Simulation summary

a-Al0.5Mg0.5O0.91N0.23 gate dielectric on 4H-SiC
functional: r2SCAN
remark: a learned potential made the glass
insulator density: 2.876 g/cm³
insulator's optical permittivity: 3.073

a-Tb0.7Ba0.3O0.98N0.25 gate dielectric on 4H-SiC
functional: r2SCAN
remark: a learned potential made the glass
insulator density: 6.747 g/cm³
insulator's optical permittivity: 4.563